Simulation summary

At the DFT (r2SCAN) level, BaMg2F6 [Fm-3m] shows a cell volume V (Z = 4) of 500.8 Å³ and a volume per atom of 13.91 Å³.
According to DFT (LDA), CuI2 (cupric iodide) [P42/nmc] has a unit-cell volume (Z = 2) of 183.5 Å³ and a volume per atom of 30.58 Å³.
At the DFT (r2SCAN) level, Mn2SeS [P63/mmc] shows a conventional cell volume of 147.8 Å³ and a number of formula units Z of 2.
At the DFT-PBE level, rock salt aluminum nitride shows a volume of the conventional unit cell (8 atoms) of 67.38 Å³.
According to r2SCANh, B3 magnesium sulphide has a unit cell volume (8 atoms) of 181.1 Å³ and a volume per atom of 22.64 Å³.
According to DFT (r2SCAN), ordered PbS0.25Se0.75 [Pmmm] has a unit cell volume of 230.2 Å³ and a number of atoms in the cell of 8.
At the PET-OMat-S (machine-learned potential) level, YRe2SiC [Cmcm] shows a cell volume V (20 atoms) of 314.3 Å³.
At the MACE-MPA-0+D3(BJ) (machine-learned potential) level, RbKCdO2 [I4mm] shows a volume of the conventional unit cell (10 atoms) of 233.6 Å³ and a volume per atom of 23.36 Å³.